{"formula": "LiLaGe", "sg": "P63/mmc", "xc": "DFT (r2SCAN)", "unit cell volume (6 atoms) [Å³]": 141.7}
{"formula": "NbOClBr2", "sg": "C2", "xc": "HSE06+D3(BJ)", "volume of the conventional unit cell [Å³]": 490.2, "number of formula units Z": 4}
{"formula": "W2TaMo3", "sg": "P2/m", "xc": "EAM (force field)", "cell volume V (Z = 1) [Å³]": 96.58, "volume per atom [Å³]": 16.10}
{"formula": "TlAlF4", "sg": "P4/mmm", "xc": "DFT-PBEsol", "volume of the conventional unit cell [Å³]": 83.78, "number of atoms in the cell": 6}
{"formula": "Hf2ZrVMn2Si4", "sg": "Cm", "xc": "DFT-PBEsol", "unit cell volume (Z = 2) [Å³]": 299.6}
{"formula": "KUSi2O7", "sg": "P4/mbm", "xc": "r²SCAN+U", "unit cell volume (44 atoms) [Å³]": 700.9, "volume per atom [Å³]": 15.93}
{"formula": "HgCd3Te4 (mercury cadmium telluride)", "sg": "I-42m", "xc": "DFT (r2SCAN)", "unit cell volume [Å³]": 528.2, "number of formula units Z": 2, "volume per atom [Å³]": 33.01}
{"formula": "Cr3NiAl2C", "sg": "Fd-3m", "xc": "DFT-PBE", "conventional cell volume (Z = 16) [Å³]": 1275, "volume per atom [Å³]": 11.38}
{"formula": "Ta-Co compound TaCo", "sg": "R-3m", "xc": "hybrid DFT (HSE06)", "remark": "doubtful", "cell volume V (hexagonal axes) [Å³]": 93.70, "number of atoms in the cell": 6}
{"formula": "BaRh3Ga2", "sg": "P6/mmm", "xc": "DFT (r2SCAN)", "unit cell volume (6 atoms) [Å³]": 109.9, "volume per atom [Å³]": 18.32}
{"formula": "InBSb2", "sg": "R3m", "xc": "MS-PBEl", "unit cell volume (hexagonal axes, Z = 6) [Å³]": 589.3, "volume per atom [Å³]": 24.55}
{"formula": "Pd", "sg": "Fm-3m", "xc": "DFT-PBE", "unit cell volume (4 atoms) [Å³]": 61.76, "volume per atom [Å³]": 15.44}
{"formula": "SrSnGeSe3S", "sg": "Ama2", "xc": "r²SCAN+rVV10", "unit cell volume [Å³]": 751.2, "number of atoms in the cell": 28}
{"formula": "Cr-Co compound CrCo3", "sg": "I4/mmm", "xc": "SevenNet-0 (machine-learned potential)", "conventional cell volume (8 atoms) [Å³]": 85.71}
{"formula": "MgZnCl4", "sg": "C2/m", "xc": "PBE+D3(BJ)", "unit-cell volume [Å³]": 259.6, "number of formula units Z": 2}
{"formula": "HfZrAlN3", "sg": "P3m1", "xc": "PET-OMat-S (machine-learned potential)", "unit-cell volume [Å³]": 65.36, "number of formula units Z": 1}
{"formula": "Ba3Br5Cl", "sg": "Amm2", "xc": "r²SCAN+D3(BJ)-ATM", "unit cell volume [Å³]": 596.6, "number of formula units Z": 2}
{"formula": "Mg-Ni-Cd compound Mg2NiCd", "sg": "Fm-3m", "xc": "MACE-MPA-0 (machine-learned potential)", "unit-cell volume (Z = 4) [Å³]": 277.1}
{"formula": "monoclinic ZnMoO4", "xc": "SevenNet-0 (machine-learned potential)", "unit-cell volume [Å³]": 137.5, "number of atoms in the cell": 12}
{"formula": "Li2MoTcO6 (lithium molybdenum technetium oxide)", "sg": "R3", "xc": "r²SCAN+U", "unit cell volume (hexagonal axes) [Å³]": 300.9, "number of atoms in the cell": 30}
{"formula": "CsK2Cu3C6 (cesium potassium copper carbide)", "sg": "C2/m", "xc": "DFT-PBEsol", "unit cell volume (Z = 2) [Å³]": 577.6}
{"formula": "Fe-Ir-Pt compound Fe2IrPt2", "sg": "I4/mmm", "xc": "DFT (r2SCAN)", "unit cell volume [Å³]": 139.7, "number of atoms in the cell": 10}
{"formula": "PdAlTe2 (palladium aluminum telluride)", "sg": "I-42d", "xc": "r²SCAN+rVV10", "volume of the conventional unit cell (16 atoms) [Å³]": 449.1, "volume per atom [Å³]": 28.07}
{"formula": "Sr5CaSnGeO2", "sg": "Amm2", "xc": "DFT-PBEsol", "unit-cell volume [Å³]": 501.5, "number of atoms in the cell": 20, "volume per atom [Å³]": 25.08}
{"formula": "Sr-Mg-Cd-Sn compound SrMgCdSn2", "sg": "F222", "xc": "DFT (LDA)", "unit-cell volume [Å³]": 530.2, "number of atoms in the cell": 20, "volume per atom [Å³]": 26.51}
{"formula": "In6Te7", "sg": "P21/m", "xc": "r²SCAN+rVV10", "cell volume V (Z = 2) [Å³]": 811.5}
{"formula": "Ba7InV16O40(SeO3)8", "sg": "Pmn21", "xc": "DFT (r2SCAN)", "volume of the unit cell [Å³]": 2705, "number of atoms in the cell": 192, "volume per atom [Å³]": 14.09}
{"formula": "Cu3TaTe4 (copper tantalum telluride)", "sg": "I-42m", "xc": "r²SCAN+rVV10", "volume of the conventional unit cell [Å³]": 425.0, "number of atoms in the cell": 16}
{"formula": "BAlAsSb", "sg": "Pmm2", "xc": "DFT-PBEsol", "unit cell volume [Å³]": 82.01, "number of atoms in the cell": 4}
{"formula": "PbAlPuO6 (lead aluminum plutonium oxide)", "sg": "P-31c", "xc": "DFT (r2SCAN)", "cell volume V [Å³]": 253.8, "number of atoms in the cell": 18}
{"formula": "K4US5 (potassium uranium sulfide)", "sg": "I4", "xc": "r²SCAN+rVV10", "conventional cell volume [Å³]": 566.8, "number of formula units Z": 2}
{"formula": "AgTa3S6", "sg": "P63/mcm", "xc": "r²SCAN+rVV10", "unit cell volume [Å³]": 396.6, "number of formula units Z": 2, "volume per atom [Å³]": 19.83}